When Ga<sub>7</sub>P<sub>2</sub>As<sub>5</sub> in R3m is calculated with GFN1-xTB (tight binding), the volume of the conventional unit cell (hexagonal axes, Z = 3) is 988.5 Å³.
When Y<sub>3</sub>CoGaS<sub>7</sub> in P6<sub>3</sub> is calculated with PBEsol, the unit-cell volume (Z = 2) is 462.3 Å³ and the volume per atom is 19.26 Å³.